Calculated properties

* Sr2NCl [R-3m]: the Bethe-Salpeter equation for an X-ray absorption spectrum (on r²SCAN's bands) X-ray absorption cross section at the first maximum of the nitrogen K edge from the Bethe–Salpeter equation 2.90 Mb